Calculated properties

Formula & Space group & Case & Functional & Remark & Result \\
\hline
VMnGa$_{2}$ & P4/mmm & - & r²SCAN & - & Ga–Ga nearest-neighbor distance 2.70 Å; shortest V–Mn distance 2.70 Å \\
InGe$_{2}$NbO$_{8}$ & I$\bar{4}$m2 & - & GGA-PBEsol & - & E$_{form}$ -1.93 eV per atom \\
SiO$_{2}$(001) [P4$_{1}$2$_{1}$2]/hexagonal CdS(11$\bar{2}$0) stack & - & - & r²SCAN+rVV10 & - & shortest film–substrate distance 2.15 Å \\
CuMgF$_{6}$ & R$\bar{3}$ & - & r²SCAN & without LO-TO splitting & ω$_{max}$(Γ) 582 1/cm \\
Ru$_{4}$Al$_{3}$In$_{9}$ & P1 & -1.2% (001) biaxial strain & GGA-PBEsol & - & mean atomic volume 20.3 Å^3/atom \\
Mg2ZrN2 & P-3m1 & -2% uniaxial strain along [0001] & r²SCAN & - & lowest optical-branch frequency at the BZ center (negative for an imaginary mode) 171.3 1/cm \\
silyl rubidium (RbSiH$_{3}$) & R3m & temperature: 300 & Boltzmann equation in PET-MAD, on a structure that the potential relaxed and DFT didn't & - & average phonon linewidth as a percentage of frequency at 300 K from a BTE calculation with a machine learning potential (MLP) 87.00 % \\
Hf$_{10}$NiSnSb$_{4}$ & I422 & - & r²SCAN & - & Sn 5p PDOS per atom integrated over occupied states 3.0; centre of gravity of the occupied Sn 5p states with respect to the Fermi energy -3.39 eV; Sb 5s PDOS per atom integrated over occupied states 1.4; centre of gravity of the occupied Sb 5s states with respect to the Fermi energy -10.59 eV; Sb 5p PDOS per atom integrated over occupied states 3.5; centre of gravity of the occupied Sb 5p states with respect to the Fermi energy -4.00 eV \\